N6 Nd3 W2 (space group I4/mmm) was studied in r2SCAN, where its volume of the conventional unit cell (Z = 2) equals 308.7 Å³.
Within PBE, Ca1 Mg1 S2 (space group P4/mmm) is found to have a volume of the conventional unit cell (Z = 1) of 83.45 Å³ and a volume per atom of 20.86 Å³.
Ir3 La2 Mn1 Si4 (space group P-4m2) was studied in r2SCAN, where its volume of the conventional unit cell (10 atoms) equals 178.4 Å³.
Within MACE-MPA-0 (machine-learned potential), Y3Au (space group Cmcm) is found to have a volume of the conventional unit cell (Z = 4) of 455.3 Å³.